Simulation summary

| Formula | Space group | Method | Remark | Formation energy [eV per atom] |
|---|---|---|---|---|
| Co1 Pt2 Sc1 | P4/mmm | LDA | - | -0.79 |
| In4AlAs4Sb | R3m | rev-vdW-DF2 | - | -0.19 |
| Ba2 Li2 S1 Se4 Zr1 | Cm | LDA | doubtful: it includes the strain energy of another functional's geometry | -1.67 |
| Ag1 Cs3 Te1 | P6_3/m | PBEsol | - | -0.56 |
| Nb2 Te3 | P2_1/m | optPBE-vdW | doubtful: it includes the strain energy of another functional's geometry | -0.41 |
| SrUZrS6 | P-31c | r2SCAN+rVV10 | - | -1.70 |
| Al2 Cu1 V1 | P4/mmm | r²SCAN | - | -0.31 |
| Al2TeS5 | P1 | r2SCAN+rVV10 | - | -0.74 |
| Br4 Fr2 Se1 | I4/mmm | r2SCAN+rVV10 | - | -1.20 |
| Ba3 Ca1 Fe2 O9 | P-3m1 | PBEsol | - | -2.22 |
| Mo1 Ti1 | Cmmm | r²SCAN | - | -0.06 |
| Sr3LaSb3 | Cc | r2SCAN+rVV10 | - | -1.36 |
| C8H5ClIN3 | Pna2_1 | r2SCAN+rVV10 | - | 0.10 |
| LiCaCuGeS4 | Pc | r²SCAN | - | -1.11 |
| Al1 Ba3 N3 | P2_1/c | r²SCAN | - | -0.89 |
| CaZnSeS | P3m1 | r²SCAN | - | -1.44 |
| C10H18CdN4O8 | C2/m | r2SCAN+rVV10 | - | -0.56 |
| Ag3 Cs1 Te4 Zr1 | P2_1/m | r2SCAN+rVV10 | - | -0.66 |
| Ba3 Ca2 Sr1 Te6 | C2/m | r2SCAN+rVV10 | - | -2.02 |
| Ba1 Ir1 Rh1 Sn2 | P4/nmm | r²SCAN | - | -0.58 |
| Cd6 Se8 Sn1 | F-43m | r2SCAN+rVV10 | - | -0.60 |
| Ca1 Co1 O2 | R-3m | r²SCAN | - | -2.09 |
| Ag2 In2 S1 Se2 Te1 | C2 | PBEsol | - | -0.34 |
| Cs4CuSb2Br12 | C2/m | r2SCAN+U+rVV10 | - | -1.30 |